DFT results

Formula; Space group; Theory; Cell volume (12 atoms) [Å³]
HfTi₄VN₆; No. 156; PET-OMat-S (machine-learned potential); 118.0